DFT results

Crystal, Symmetry, Method, Enthalpy of formation [eV per atom]
Ba2Sr2Mg, "I4/mmm, No. 139", r²SCAN, 0.0